DFT results

Compound  Symmetry  Functional  Result
TlMn2In2Cl7  C2/m  r2SCAN+U+rVV10  energy offset ΔE to the next same-spin valence band 0.07 eV
BeO2H2(001) deposited on BAsO4(100)  -  r2SCAN+rVV10  interfacial work of separation 0.90 J m⁻²; d_min (film–substrate) 1.49 Å; interfacial dipole -2.24 eV